DFT (PBEsol) gives ScIrPtSn (I-4m2) a unit cell volume (8 atoms) of 132.8 Å³.